Calculated properties

| Compound | Space group | Functional | Result |
|---|---|---|---|
| TaSiO4 | C2/m | DFT (r2SCAN) | computed minimum vertical gap between the valence and conduction bands 3.60 eV |
| Li4(O2)9 | P2_1/c | hybrid DFT (HSE06) | computed minimum vertical gap between the valence and conduction bands 1.05 eV |
| Ga2CrMoO6 | C2/c | r2SCAN+U | computed minimum vertical gap between the valence and conduction bands 2.61 eV |
| FrVN2 | Fd-3m | DFT (r2SCAN) | computed minimum vertical gap between the valence and conduction bands 0.77 eV; computed electronic band gap Eg with SOC included 0.74 eV; computed direct band gap with SOC 0.76 eV |